First-principles data

Crystal  Space group  Case  Method  Calculated band gap [eV]
Ca2SSe  R-3m  +1.5% biaxial strain in the (0001) plane  OFR2  2.30
SrGa2As2  #10  -  r2SCAN  0.59
SrPb2SnTe3S  #6  +2% uniaxial deformation along [100]  HSE06  1.14
TaSi7C3Ge5  #160  -  r2SCAN  0.00